DFT results

Formula & Space group & Case & Functional & Remark & Result \\
\hline
Ni$_3$Ge & I4/mmm & - & r²SCAN & - & lattice constant a 3.605 Å; lattice constant c 6.796 Å; density 9.354 g/cm³; mean distance to the nearest neighbour 2.477 Å; shortest distance between two atoms 2.477 Å \\
Pd$_8$SnSi$_2$ & C2/m & - & r²SCAN & - & electrons per atom (filled shells, Si 3p) 2.6; band centre from the Fermi level (filled shells, Si 3p) -4.69 eV \\
FePtF$_6$ & P$\bar{3}$1c & - & r2SCAN+rVV10 & - & calculated band gap 0.00 eV \\
Sr4Au3Sb & I4/mmm & -2% biaxial strain in the (001) plane & r2SCAN+SOC & - & density of states within about 0.2 eV of the Fermi level 0.475 states/eV per atom; energy relative to the unstrained cell 5.939 meV/atom; mean in-plane stress, positive in tension -1.650 GPa \\
P$_2$TeO$_6$F$_2$ & P$\bar{3}$ & - & r2SCAN+rVV10 & - & electron density of states mass 2.7 m_e; effective density of conduction states at 300 K 1.1e+20 per cm³; distance to the next conduction band 0.16 eV; hole mass 3.5 m_e; hole density of states mass 3.7 m_e; effective density of valence states at 300 K 1.8e+20 per cm³ \\
Ti$_2$Rh$_3$ & I4/mmm & - & r²SCAN & - & permittivity at 633 nm (ε1) 12; permittivity at 633 nm (ε2) 18 \\
BiSiTe$_3$ & P$\bar{3}$1m & - & HSE06 + spin-orbit coupling & - & electron mass in the lightest direction 0.10 m_e; electron mass in the heaviest direction 0.55 m_e; electron density of states mass 0.15 m_e; effective density of conduction states at 300 K 1.5e+18 per cm³; hole mass 0.39 m_e; hole mass in the lightest direction 0.34 m_e \\
La$_2$O$_2$(O$_2$) & Immm & - & r²SCAN & - & highest phonon frequency 869 cm-1; mean phonon frequency 280 cm-1; Debye temperature of the mean phonon frequency 538 K; widest phonon gap 330 cm-1; zero point energy 52.1 meV/atom; isochoric specific heat at 298 K 0.368 J/(g K) \\
ScMgRh & Pnma & - & r²SCAN & - & states at the Fermi level 0.56 per eV per atom \\
Mg$_2$ScPb & P4/mmm & on the lattice of Mg2ScSn & r²SCAN & without LO-TO splitting & top optical phonon 274 cm⁻¹ \\
NbRh$_3$ & Pm$\bar{3}$m & - & r2SCAN+D4 & - & isotropic shear modulus 163 GPa; isotropic Young's modulus 410 GPa; isotropic Poisson's ratio 0.257; elastic constant C11 442 GPa; elastic constant C12 201 GPa; elastic constant C13 201 GPa \\
Ni$_4$GaGe & Pmc2$_1$ & - & r²SCAN & - & states at the Fermi level 0.36 per eV per atom \\
BaAu$_3$Si & P4/nmm & - & r²SCAN & - & shear modulus 24.8 GPa; Young's modulus 67.4 GPa; Poisson ratio 0.36; density 11 g/cm³; hydrostatic bulk modulus 77.6 GPa; universal anisotropy index 1.0 \\
Be2Sn2As3P & C2 & Sn on Be's site & HSE & further charges may be stable & transition level above valence band (+2/0) 1.25 eV; transition level below conduction band (+2/0) 0.11 eV \\
CsRbK$_2$OBr$_2$ & I4mm & - & r2SCAN+rVV10 & - & field gradient Vzz (O) -0.25 ×10²¹ V/m²; field gradient's asymmetry (O) 0.00; quadrupole coupling size (O) 0.158 MHz; highest NQR line (O) 0.047 MHz \\
CsNiP$_3$O$_9$ & R3 & - & HSE & - & calculated least direct gap 6.23 eV \\